According to PW91, a sheet of PtS2 [P-3m1] (3 layers) (remark: doubtful: it includes the strain energy of another functional's geometry) has a cleavage energy of -0.23 J/m2.
According to r2SCAN+rVV10, GaYO [No. 63] has a volume of 18.0 Å^3/atom.